SnSe monolayer in contact with NbS$_2$; r2SCAN+rVV10 with HSE06 band edges (remark: this method failed a lab check: a barrier's change between two contacts, against spectra); E$_c$ − E$_F$ at the interface 1.54 eV; E$_F$ − E$_v$ at the interface 0.00588 eV
ScAu$_5$ in #216; DFT (r2SCAN); softest optical mode frequency at q = 0 (negative if unstable) -40.63 cm⁻¹
InTaS$_2$ in #187; DFT (r2SCAN); 1D u$_{rms}$(In) at 298 K 0.170 angstrom; 1D u$_{rms}$(Ta) at 298 K 0.068 angstrom; 1D u$_{rms}$(S) at 298 K 0.076 angstrom
Na$_3$MnSiO$_4$(CO$_3$) in #11; hybrid DFT (HSE06); calculated direct gap E$_g$^dir 3.52 eV
Pd$_5$Te in #12; DFT (r2SCAN); B$_0$ 152 GPa
RaMn$_2$O(PO$_4$)$_2$ in #5; r2SCAN+U (remark: without scattering by spins); κ$_L$ along a at room temperature (BTE, r2SCAN+U) 4.25 W/(m K); lattice thermal conductivity along the b axis at room temperature (BTE, r2SCAN+U) 2.66 W/(m K); r²SCAN+U Boltzmann transport lattice thermal conductivity κ$_{lat}$ along [001] at room temperature 1.33 W/(m K); largest principal value of the r2SCAN+U BTE lattice thermal conductivity tensor at room temperature 4.27 W/(m K); directionally averaged isotopically pure lattice thermal conductivity κ$_{lat}$ at room temperature from the Boltzmann transport equation with r²SCAN+U 2.73 W/(m K)
MgZr4Ru5 in P4/mmm; DFT (r2SCAN); ε″ (interband, 3 eV) 20; ε″ (interband, 5 eV) 13
Na$_6$LiSc$_{14}$As$_7$S$_{14}$ in #146; r2SCAN+rVV10; B$_0$ 62 GPa
ordered Cd$_{0.25}$Zn$_{0.75}$Te in #215, Nd at the Cd position; hybrid DFT (HSE06) (remark: 4f levels left out); ε(+/0) − E$_v$ 1.85 eV; E$_c$ − ε(+/0) 0.19 eV
2D heterostructure Cu$_2$WS$_4$/BiITe; HSE06 with r2SCAN's spin-orbit shift; calculated band gap E$_g$ of BiITe 1.17 eV; calculated band gap E$_g$ of Cu$_2$WS$_4$ 2.48 eV
Ti6O in P-31m, -2% biaxial strain in the (11-20) plane; DFT (r2SCAN) (remark: without LO-TO splitting); highest Γ-point phonon frequency 532 cm⁻¹
Tl$_3$La$_2$PmS$_6$ in #12; hybrid DFT (HSE06) (remark: 4f levels left out); calculated electronic band gap 2.4 eV
CuAlSeS in #24, electrons in the conduction band; HSE06 + spin-orbit coupling; S (600 K, doping 1e+18 cm⁻³) -411 uV/K; S (600 K, doping 1e+19 cm⁻³) -225 uV/K; S (600 K, doping 1e+20 cm⁻³) -107 uV/K
2H-MoS$_2$, complex formed by Re at the Mo position and H at an interstitial site; hybrid DFT (HSE06); E$_c$ − ε(2+/0) 1.10 eV
ScHfAu$_4$, (010) thin film, ~9 Å slab cut parallel to {100} of the tetragonal parent structure, with Hg occupying the outermost Au sites; hybrid DFT (HSE06); work function 4.0 eV
rhombohedral IrSbO3 in R-3, #148, Sb-site Sn (Sn_Sb); the study of a defect (r2SCAN+rVV10, along one configuration coordinate); width of the acceptor-related luminescence band at room temperature 0.15 eV
Sr2TiRuO6 in P4/mmm; DFT (r2SCAN); unscreened Drude plasma energy 2.41 eV; minimum unscreened plasma energy over polarizations 0.56 eV; lowest bulk plasmon energy 1.22 eV; width of the transparency window above the plasmon 1.20 eV; solar absorptivity of the opaque material 72 %; luminous transmittance of a 10 nm thick film 70 %
TaNb$_2$Sn in #40; DFT (r2SCAN); Ta 5d PDOS at E$_F$ (states/eV/Ta atom) 1.40; Nb 4d PDOS at E$_F$ (states/eV/Nb atom) 1.41; Sn 5s PDOS at E$_F$ (states/eV/Sn atom) 0.030; Sn 5p PDOS at E$_F$ (states/eV/Sn atom) 0.27
Pd2HfGe2 in I4/mmm; DFT (r2SCAN); crystal density 10.65 g/cm^3; mean nearest-neighbor separation 2.539 angstrom; lattice parameter along the a axis 3.972 angstrom; c-axis lattice parameter 10.61 angstrom; mean Pd-site bond distance (CN = 4) 2.475 angstrom
P41212 TeO2(101) on P63mc AlN(10-10); r2SCAN+rVV10 with HSE06 band edges; E$_v$(TeO$_2$) - E$_v$(AlN) -0.90 eV; E$_c$(TeO$_2$) - E$_c$(AlN) -2.42 eV
Ta$_7$Fe$_3$B$_8$ in #191; DFT (r2SCAN); ε″ (interband, 0.5 eV) 62; ε″ (interband, 0.75 eV) 46; ε″ (interband, 1 eV) 40; ε″ (interband, 1.25 eV) 36; ε″ (interband, 1.5 eV) 31; ε″ (interband, 2 eV) 20
Rb$_3$I$_2$Br in #164; r2SCAN+rVV10; electron DOS effective mass 0.36 m0; conduction-band effective DOS at room temperature 5.4e+18 per cm³; CB1–CB2 separation 1.24 eV; valence-band hole effective mass 3.3 m0; m*$_{DOS}$,h 4.7 m0; valence-band effective DOS at room temperature 2.6e+20 per cm³
ordered ZnGe$_{0.5}$Si$_{0.5}$N$_2$ in #82, Si-site vacancy, assuming phase equilibrium with the bulk decomposition products; r2SCAN with HSE06 band edges (remark: further charges may be stable); defect formation energy ΔH$_D$,q (q = -2, E$_F$ = E$_V$) 13.16 eV; defect formation energy ΔH$_D$,q (q = -3, E$_F$ = E$_V$) 16.47 eV; defect formation energy ΔH$_D$,q (q = -4, E$_F$ = E$_V$) 20.21 eV
SrLa$_2$Se$_3$ in #164; DFT (PBEsol); softest optical mode frequency at q = 0 (negative if unstable) 86.61 cm⁻¹; ab-plane electron-phonon resistivity at room temperature 28.72 μΩ cm; phonon-limited resistivity along the c axis at room temperature 77.72 μΩ cm; electron-phonon interaction constant lambda 0.275; 300 K electron mean free path 7.572 nm